TiVAs2 (P-3m1) by DFT (r2SCAN) => magnetic moment 0.0 μ_B/atom